First-principles data

formula	symmetry	case	method	remark	result
BaAg2SiSe2S2	C2, No. 5	CB electrons	HSE06 with spin–orbit coupling	-	Seebeck coefficient at 900 K (doping 1e+18 per cm³) -490 μV/K; Seebeck coefficient at 900 K (doping 1e+19 per cm³) -298 μV/K; Seebeck coefficient at 900 K (doping 1e+20 per cm³) -146 μV/K
hexagonal Pt2Si	-	Ni_{Pt} (11-fold site), 5.56% Ni	GGA-PBEsol	-	density of states within about 0.4 eV of the Fermi level 0.214 states/eV per atom
monolayer antimonene on RuAl(110)	-	-	r2SCAN+rVV10	the sheet didn't stay whole	unrelaxed work of separation 2.487 J/m²; spacing 2.366 Å; work function of the contact 4.884 eV; change of vacuum level on adding the sheet -0.549 eV
ScCo4Ge6	I-42m, No. 121	-	r²SCAN	-	volume 14.6 Å³/atom
MgZnS2	P-4m2, No. 115	at 600 K	r²SCAN	-	median free path (heat carriers) 40 nm; median speed (heat carriers) 2.9 km/s; median lifetime (heat carriers) 12 ps
La6AsP3	Cm, No. 8	-	r2SCAN+D3(BJ)-ATM	-	volume 32.3 Å³/atom
RbNbO3	P4mm, No. 99	O_{i}	HSE06	further charges may be stable	transition level above valence band (0/-2) 2.00 eV; transition level below conduction band (0/-2) 1.06 eV
Ba4GdSbO8	Cmmm, No. 65	-	r²SCAN	-	electrons per atom (filled shells, Sb 5s) 0.7; band centre from the valence band top (filled shells, Sb 5s) -7.89 eV; electrons per atom (filled shells, Sb 5p) 1.1; band centre from the valence band top (filled shells, Sb 5p) -4.66 eV; electrons per atom (filled shells, O 2p) 5.2; band centre from the valence band top (filled shells, O 2p) -2.01 eV